Calculated properties

compound & space group & functional & result \\
\hline
Ru$_2$InP & Pmmn & DFT (r2SCAN) & shear modulus G 73.3 GPa; Young's modulus of elasticity 192 GPa; negative ratio of transverse to axial strain 0.31; density 9.07 g/cm³; bulk modulus B 167 GPa; elastic anisotropy (universal index) 0.51 \\
Heusler LiAg$_2$Sn & Fm$\bar{3}$m & DFT (PBEsol) & shear modulus G 22 GPa; Young's modulus of elasticity 59 GPa \\
GaSbTe$_2$ & R$\bar{3}$m & r2SCAN+rVV10 & shear modulus G 33 GPa; Young's modulus of elasticity 78 GPa \\
Hf$_2$Zn$_2$Al & Cmmm & DFT (r2SCAN) & shear modulus G 76.0 GPa; Young's modulus of elasticity 189 GPa; negative ratio of transverse to axial strain 0.24; density 9.91 g/cm³; bulk modulus B 122 GPa; elastic anisotropy (universal index) 0.27 \\